r2SCAN+rVV10 run on Cs3Sn2Br5Cl2 [No. 139] finished: hole effective mass in the ab plane = 0.096 mₑ
r²SCAN run on BiMgIrO6 [No. 163] finished: hole effective mass in the ab plane = 4.8 mₑ, c-axis hole effective mass = 6.1 mₑ
r2SCAN+rVV10 run on Rb3Ru2Cl9 [No. 194] finished: hole effective mass in the ab plane = 6.2 mₑ, c-axis hole effective mass = 4.3 mₑ
r²SCAN run on Ca4ErO(BO3)3 [No. 8] finished: hole effective mass along b = 2.9 mₑ, effective mass of holes at an angle of 15° to [101] = 3.3 mₑ, effective mass of holes at an angle of 29° to [10−1] = 30 mₑ
r²SCAN run on LiBa2CoH6 [No. 164] finished: hole effective mass in the ab plane = 0.47 mₑ, c-axis hole effective mass = 0.31 mₑ
r²SCAN run on AgGa(SeO4)2 [P-3] finished: hole effective mass in the ab plane = 5.3 mₑ, c-axis hole effective mass = 21 mₑ
r²SCAN run on 6H-perovskite Ba3InRu2O9 finished: hole effective mass in the ab plane = 3.2 mₑ, c-axis hole effective mass = 20 mₑ
r²SCAN run on Dy3Si3O10F [No. 14] finished: hole effective mass along b = 3.1 mₑ, effective mass of holes at an angle of 9° to [10−1] = 21 mₑ